Computed values

## hexagonal Sc2Fe3Sn [P63/mmc]
r2SCAN results
volume of the unit cell: 197.9 Å³
number of formula units Z: 2

## RbHI2 [I4/mcm]
sX-LDA results
volume of the unit cell: 550.9 Å³
number of atoms in the cell: 16
volume per atom: 34.43 Å³

## tetragonal CsTlSe2 [I4/mcm]
LDA results
cell volume (16 atoms): 506.6 Å³

## tetragonal TlCuCd2Sb2Se6 [I-42m]
r2SCAN results
cell volume V: 1369 Å³
number of formula units Z: 4
volume per atom: 28.52 Å³

## beta-MgAgSb
r2SCAN results
unit-cell volume: 133.1 Å³
number of atoms in the cell: 6

## rhombohedral BaIr2Pd [R3m]
PBEsol results
volume of the unit cell (hexagonal axes, Z = 3): 271.9 Å³

## tetragonal Ni9Al2Si [P4/mmm]
PBEsol results
unit-cell volume: 128.5 Å³
number of formula units Z: 1

## tetragonal Zr4Cu3 [I4/mmm]
PBEsol results
unit cell volume (Z = 2): 247.4 Å³
volume per atom: 17.67 Å³

## rhombohedral BiSbS3 [R3m]
PET-OMat-S+D3(BJ) (machine-learned potential) results
volume of the unit cell (hexagonal axes, 15 atoms): 370.1 Å³
volume per atom: 24.67 Å³

## orthorhombic YCo2Ni2Sn6 [Fmm2]
r2SCAN results
unit cell volume (Z = 4): 838.2 Å³
volume per atom: 19.05 Å³

## β-Sn3N4 [P63/m]
PET-OMat-S (machine-learned potential) results
volume of the conventional unit cell (14 atoms): 239.9 Å³
volume per atom: 17.14 Å³

## orthorhombic Pb2BiTaO6 [Pmm2]
rev-vdW-DF2 results
unit cell volume (10 atoms): 169.6 Å³